Computed values

Compound  Symmetry  Theory  Result
CoNiSc2  P4/mmm  DFT-r2SCAN  number of 3d electrons per scandium atom in filled states 2.0; centre of gravity of the occupied Sc 3d states with respect to the Fermi energy -2.01 eV; number of 3d electrons per cobalt atom in filled states 7.9; centre of gravity of the occupied Co 3d states with respect to the Fermi energy -1.94 eV; number of 3d electrons per nickel atom in filled states 8.9; centre of gravity of the occupied Ni 3d states with respect to the Fermi energy -2.11 eV
TbRuB2  Pnma  DFT-r2SCAN  number of 5d electrons per terbium atom in filled states 2.1; centre of gravity of the occupied Tb 5d states with respect to the Fermi energy -2.83 eV; number of 4d electrons per ruthenium atom in filled states 7.1; centre of gravity of the occupied Ru 4d states with respect to the Fermi energy -2.75 eV; number of 2p electrons per boron atom in filled states 2.4; centre of gravity of the occupied B 2p states with respect to the Fermi energy -3.88 eV
Pd4RhY  Cmmm  DFT-r2SCAN  number of 4d electrons per yttrium atom in filled states 1.7; centre of gravity of the occupied Y 4d states with respect to the Fermi energy -2.58 eV; number of 4d electrons per palladium atom in filled states 9.3; centre of gravity of the occupied Pd 4d states with respect to the Fermi energy -2.95 eV; number of 4d electrons per rhodium atom in filled states 8.3; centre of gravity of the occupied Rh 4d states with respect to the Fermi energy -2.16 eV
Ba3UO6  P21/c  DFT-r2SCAN  number of 5p electrons per barium atom in filled states 5.9; occupied Ba 5p band center relative to the valence band maximum -10.71 eV; number of 6d electrons per uranium atom in filled states 1.8; occupied U 6d band center relative to the valence band maximum -2.67 eV; number of 5f electrons per uranium atom in filled states 2.5; occupied U 5f band center relative to the valence band maximum -1.52 eV
Mo2TaV6  C2/m  DFT-r2SCAN  number of 5d electrons per tantalum atom in filled states 4.1; centre of gravity of the occupied Ta 5d states with respect to the Fermi energy -2.12 eV; number of 3d electrons per vanadium atom in filled states 3.9; centre of gravity of the occupied V 3d states with respect to the Fermi energy -1.41 eV; number of 4d electrons per molybdenum atom in filled states 5.5; centre of gravity of the occupied Mo 4d states with respect to the Fermi energy -2.21 eV
CGeSiY4  Cmcm  DFT-r2SCAN  number of 4d electrons per yttrium atom in filled states 1.9; number of 4s electrons per germanium atom in filled states 1.4; centre of gravity of the occupied Ge 4s states with respect to the Fermi energy -8.22 eV; number of 4p electrons per germanium atom in filled states 3.4; centre of gravity of the occupied Ge 4p states with respect to the Fermi energy -1.93 eV; number of 3p electrons per silicon atom in filled states 3.4
Al8Ba3La  R3m  DFT-r2SCAN  number of 3p electrons per aluminum atom in filled states 2.4; centre of gravity of the occupied Al 3p states with respect to the Fermi energy -2.44 eV
AgAlLa  C2/m  DFT-r2SCAN  number of 5d electrons per lanthanum atom in filled states 2.2; centre of gravity of the occupied La 5d states with respect to the Fermi energy -1.90 eV; number of 4f electrons per lanthanum atom in filled states 0.1; centre of gravity of the occupied La 4f states with respect to the Fermi energy -1.47 eV; number of 4d electrons per silver atom in filled states 9.7; centre of gravity of the occupied Ag 4d states with respect to the Fermi energy -5.10 eV
H4IrMgNa  P21/m  DFT-r2SCAN  number of 5d electrons per iridium atom in filled states 8.3; occupied Ir 5d band center relative to the valence band maximum -2.94 eV; number of 1s electrons per hydrogen atom in filled states 1.3; occupied H 1s band center relative to the valence band maximum -5.01 eV
Ba5Ge2N6  C2/c  DFT-r2SCAN  number of 5p electrons per barium atom in filled states 5.9; occupied Ba 5p band center relative to the valence band maximum -12.17 eV; number of 4s electrons per germanium atom in filled states 1.0; occupied Ge 4s band center relative to the valence band maximum -9.75 eV; number of 4p electrons per germanium atom in filled states 1.4; occupied Ge 4p band center relative to the valence band maximum -3.24 eV
As2BaZn  I4/mmm  r2SCAN+rVV10  number of 5p electrons per barium atom in filled states 6.0; centre of gravity of the occupied Ba 5p states with respect to the Fermi energy -13.26 eV; number of 3d electrons per zinc atom in filled states 10; centre of gravity of the occupied Zn 3d states with respect to the Fermi energy -7.48 eV; number of 4s electrons per arsenic atom in filled states 1.8; centre of gravity of the occupied As 4s states with respect to the Fermi energy -10.33 eV
CoMn2Ti2S8  C2/m  DFT-r2SCAN  number of 3d electrons per cobalt atom in filled states 7.7; centre of gravity of the occupied Co 3d states with respect to the Fermi energy -1.85 eV; number of 3d electrons per manganese atom in filled states 5.3; centre of gravity of the occupied Mn 3d states with respect to the Fermi energy -3.69 eV; number of 3d electrons per titanium atom in filled states 2.6; number of 3p electrons per sulfur atom in filled states 4.6
Bi2O7Pd2  Fd-3m  DFT-r2SCAN  number of 2p electrons per oxygen atom in filled states 4.9; occupied O 2p band center relative to the valence band maximum -3.59 eV
Ta4Ir5In  Pmmm  DFT-r2SCAN  number of 5d electrons per tantalum atom in filled states 3.9; centre of gravity of the occupied Ta 5d states with respect to the Fermi energy -3.09 eV; number of 5d electrons per iridium atom in filled states 7.9; centre of gravity of the occupied Ir 5d states with respect to the Fermi energy -3.36 eV; number of 5s electrons per indium atom in filled states 1.0; centre of gravity of the occupied In 5s states with respect to the Fermi energy -7.14 eV
Y6Al2CO  Fm-3m  DFT-r2SCAN  number of 2p electrons per oxygen atom in filled states 4.9; centre of gravity of the occupied O 2p states with respect to the Fermi energy -6.27 eV
Y2PtZn3  Pmm2  DFT-r2SCAN  number of 4d electrons per yttrium atom in filled states 2.4; centre of gravity of the occupied Y 4d states with respect to the Fermi energy -2.29 eV; number of 5d electrons per platinum atom in filled states 9.1; centre of gravity of the occupied Pt 5d states with respect to the Fermi energy -3.41 eV; number of 3d electrons per zinc atom in filled states 9.9; centre of gravity of the occupied Zn 3d states with respect to the Fermi energy -7.34 eV
Bi3Sb4Sn  Amm2  r2SCAN+rVV10  number of 6p electrons per bismuth atom in filled states 2.9; centre of gravity of the occupied Bi 6p states with respect to the Fermi energy -3.07 eV; number of 5s electrons per antimony atom in filled states 1.7; centre of gravity of the occupied Sb 5s states with respect to the Fermi energy -8.97 eV; number of 5p electrons per antimony atom in filled states 3.3; centre of gravity of the occupied Sb 5p states with respect to the Fermi energy -2.59 eV
RbBaTaS4  Pnma  r2SCAN+rVV10  number of 4p electrons per rubidium atom in filled states 6.0; occupied Rb 4p band center relative to the valence band maximum -10.07 eV; number of 5p electrons per barium atom in filled states 6.0; occupied Ba 5p band center relative to the valence band maximum -12.11 eV; number of 5d electrons per tantalum atom in filled states 3.7; number of 3p electrons per sulfur atom in filled states 4.8
I6In2SnTl2  C2/m  r2SCAN+rVV10  number of 5s electrons per tin atom in filled states 2.0; occupied Sn 5s band center relative to the valence band maximum -5.73 eV; number of 5p electrons per tin atom in filled states 1.6; number of 5p electrons per iodine atom in filled states 5.2; occupied I 5p band center relative to the valence band maximum -2.24 eV
PtRe6Rh  P-6m2  DFT-r2SCAN  number of 5d electrons per rhenium atom in filled states 5.9; centre of gravity of the occupied Re 5d states with respect to the Fermi energy -3.17 eV; number of 4d electrons per rhodium atom in filled states 8.2; centre of gravity of the occupied Rh 4d states with respect to the Fermi energy -3.04 eV; number of 5d electrons per platinum atom in filled states 8.7; centre of gravity of the occupied Pt 5d states with respect to the Fermi energy -4.51 eV
Bi4InSr2  I4/mmm  r2SCAN+rVV10  number of 5s electrons per indium atom in filled states 1.7; centre of gravity of the occupied In 5s states with respect to the Fermi energy -4.68 eV; number of 5p electrons per indium atom in filled states 1.8; number of 6s electrons per bismuth atom in filled states 1.8; centre of gravity of the occupied Bi 6s states with respect to the Fermi energy -10.69 eV; number of 6p electrons per bismuth atom in filled states 3.6
Mg2P2Rh5Sn  P4/mbm  DFT-r2SCAN  number of 4d electrons per rhodium atom in filled states 8.4; centre of gravity of the occupied Rh 4d states with respect to the Fermi energy -3.21 eV; number of 5s electrons per tin atom in filled states 1.4; centre of gravity of the occupied Sn 5s states with respect to the Fermi energy -8.75 eV; number of 5p electrons per tin atom in filled states 2.8; centre of gravity of the occupied Sn 5p states with respect to the Fermi energy -4.03 eV
B3Ba4KO9  Ama2  DFT-r2SCAN  number of 2p electrons per oxygen atom in filled states 5.2; occupied O 2p band center relative to the valence band maximum -2.20 eV
BaMgS3Sr  Pnma  r2SCAN+rVV10  number of 5p electrons per barium atom in filled states 6.0; occupied Ba 5p band center relative to the valence band maximum -11.58 eV; number of 3p electrons per sulfur atom in filled states 5.5; occupied S 3p band center relative to the valence band maximum -1.38 eV
Au2Bi4Pd  R-3m  r2SCAN+rVV10  number of 6p electrons per bismuth atom in filled states 3.2; centre of gravity of the occupied Bi 6p states with respect to the Fermi energy -3.25 eV
AgLaZn3  Cmcm  DFT-r2SCAN  number of 5d electrons per lanthanum atom in filled states 2.7; centre of gravity of the occupied La 5d states with respect to the Fermi energy -1.82 eV; number of 4f electrons per lanthanum atom in filled states 0.2; centre of gravity of the occupied La 4f states with respect to the Fermi energy -1.39 eV; number of 4d electrons per silver atom in filled states 9.8; centre of gravity of the occupied Ag 4d states with respect to the Fermi energy -5.10 eV
vanadium pentoxide  Pnma  r2SCAN+rVV10  number of 3d electrons per vanadium atom in filled states 2.9; occupied V 3d band center relative to the valence band maximum -2.93 eV; number of 2p electrons per oxygen atom in filled states 4.7; occupied O 2p band center relative to the valence band maximum -2.01 eV
Hf4In5Ga2  P2/m  DFT-r2SCAN  number of 4s electrons per gallium atom in filled states 1.0; centre of gravity of the occupied Ga 4s states with respect to the Fermi energy -7.44 eV; number of 4p electrons per gallium atom in filled states 2.2; centre of gravity of the occupied Ga 4p states with respect to the Fermi energy -3.87 eV
AuNiZn4  C2/m  DFT-r2SCAN  number of 3d electrons per nickel atom in filled states 9.1; centre of gravity of the occupied Ni 3d states with respect to the Fermi energy -1.68 eV; number of 5d electrons per gold atom in filled states 9.8; centre of gravity of the occupied Au 5d states with respect to the Fermi energy -5.46 eV; number of 3d electrons per zinc atom in filled states 10; centre of gravity of the occupied Zn 3d states with respect to the Fermi energy -7.84 eV
BiGa2O8Ru  Cmmm  DFT-r2SCAN  number of 6s electrons per bismuth atom in filled states 1.1; occupied Bi 6s band center relative to the valence band maximum -9.28 eV; number of 6p electrons per bismuth atom in filled states 1.1; occupied Bi 6p band center relative to the valence band maximum -4.93 eV; number of 4s electrons per gallium atom in filled states 0.5; occupied Ga 4s band center relative to the valence band maximum -6.62 eV
CuLa2Ni3Sb4  P-4m2  DFT-r2SCAN  number of 5d electrons per lanthanum atom in filled states 2.3; centre of gravity of the occupied La 5d states with respect to the Fermi energy -2.85 eV; number of 4f electrons per lanthanum atom in filled states 0.2; centre of gravity of the occupied La 4f states with respect to the Fermi energy -1.71 eV; number of 3d electrons per nickel atom in filled states 9.0; centre of gravity of the occupied Ni 3d states with respect to the Fermi energy -1.95 eV
Ba3MoN4  Pbca  DFT-r2SCAN  number of 5p electrons per barium atom in filled states 5.9; occupied Ba 5p band center relative to the valence band maximum -11.86 eV; number of 4d electrons per molybdenum atom in filled states 4.2; occupied Mo 4d band center relative to the valence band maximum -2.83 eV; number of 2p electrons per nitrogen atom in filled states 4.4; occupied N 2p band center relative to the valence band maximum -1.39 eV